Within r2SCAN, NiPd5Zn4 intermetallic (P4/mmm) is found to have a Fermi-level density of states of 0.37 per eV per atom.

Within r2SCAN+rVV10, barium strontium sulfide (BaSr5S6) (C2/m) is found to have a K0 of 53 GPa.

CsPaCl14 (P1) was studied in r2SCAN+rVV10, where its zz component of the Cs electric-field-gradient tensor in its principal axis system equals -3.50 ×10²¹ V/m², its asymmetry parameter of the electric field gradient at Cs equals 0.37, its magnitude of e²qQ/h at the Cs site equals 0.290 MHz, its highest nuclear quadrupole resonance frequency of cesium equals 0.061 MHz, its zz component of the Pa electric-field-gradient tensor in its principal axis system equals 15.8 ×10²¹ V/m² and its asymmetry parameter of the electric field gradient at Pa equals 0.16.

Within r2SCAN, WO3 (P63/mcm) is found to have an electron DOS mass mde of 0.45 m₀, an effective density of states for electrons at T = 300 K of 7.5e+18 per cm³, a ΔE to next CB of 0.33 eV, a hole mass of 2.0 m₀, a density of states effective mass of holes of 6.2 m₀ and an effective density of states in the valence band at 300 K of 3.9e+20 per cm³.

Within r2SCAN+rVV10, BaLa6ThAs7S (P4/mmm) is found to have a formation enthalpy of -1.87 eV per atom.

Within r2SCAN, Rb4CdSi2O7 (P-1) is found to have an average Rb Bader charge of 0.86 e, an average Cd Bader charge of 1.20 e, an average Si Bader charge of 3.29 e and an average O Bader charge of -1.60 e.

Within r2SCAN+U, cesium thallium neptunium chloride (Cs2TlNpCl6) (Pmmn) is found to have an E_hull of 34 meV/atom and a calculated density of 3.87 g/cm3.

Within linear response in r2SCAN, Ni3In2S2 (R-3m) is found to have an EPC constant λ (r2SCAN, SOC-corrected where applicable) of 0.24.

Within r2SCAN+rVV10, barium palladium zinc antimonide (BaPdZnSb2) (P4/nmm) is found to have an occupation n_5p per Ba atom of 6.0, an occupied Ba 5p band centre relative to EF of -14.00 eV, an occupation n_4d per Pd atom of 9.4, an occupied Pd 4d band centre relative to EF of -3.39 eV, an occupation n_3d per Zn atom of 10 and an occupied Zn 3d band centre relative to EF of -7.90 eV.

Within r2SCAN, the (0001) C14 Nb2Ni3Si surface is found to have a surface energy of 2.46 J m⁻².

A (0001) slab of Sc4PdPt2 intermetallic (R-3m) (Sc termination above Pt) was studied in r2SCAN, where its surface energy equals 1.09 J m⁻².

Within r2SCAN, SiAs (I4mm) (with the lattice vectors of GeAs) is found to have a mean nearest-neighbour (NN) spacing of 2.459 Å and a ⟨dNN⟩ (Si site, 5-fold coordination) of 2.624 Å.